Computed values

C15 ZrV2 (Fd-3m) by r2SCAN meta-GGA -> maximum sphere-projected spin moment 1.18 Bohr magnetons, mean spin splitting ⟨ΔEs⟩ of the filled bands (topmost 1 eV) 0.085 eV, mean spin-splitting energy over the first 1 eV of the unoccupied bands 0.11 eV, highest degree of spin polarisation of an electric current 17 %, energy change from the most favourable altermagnetic order to the most favourable competing order 0.4 meV per magnetic atom
FeRuP (P4/nmm) by r2SCAN meta-GGA -> maximum sphere-projected spin moment 2.64 Bohr magnetons
Rb₂Ag₂PuTe₄ (C2/m, No. 12) by r²SCAN+rVV10 -> maximum sphere-projected spin moment 4.68 Bohr magnetons
YSc7 (Fm-3m) by r2SCAN meta-GGA -> maximum sphere-projected spin moment 0.58 Bohr magnetons
TiCo₆Al₅ (Cmmm, No. 65) by r2SCAN meta-GGA -> maximum sphere-projected spin moment 0.75 Bohr magnetons
Li₂MnGeO₄ (Pmn2₁, No. 31) by r²SCAN+U -> maximum sphere-projected spin moment 4.07 Bohr magnetons, energy change from the most favourable altermagnetic order to the most favourable competing order -2.6 meV per magnetic atom
MoF4 (P42/mnm) by r²SCAN+U+rVV10 -> maximum sphere-projected spin moment 0.98 Bohr magnetons, energy change from the most favourable altermagnetic order to the most favourable competing order -30 meV per magnetic atom
Cu₃ScO₆ (Cmmm, No. 65) by r2SCAN meta-GGA -> maximum sphere-projected spin moment 0.92 Bohr magnetons, energy change from the most favourable altermagnetic order to the most favourable competing order -28 meV per magnetic atom